DFT results

r²SCAN gives amorphous Si75Al16Ge9 oxide (remark: a learned potential made the glass) a low-frequency dielectric constant of 4.378.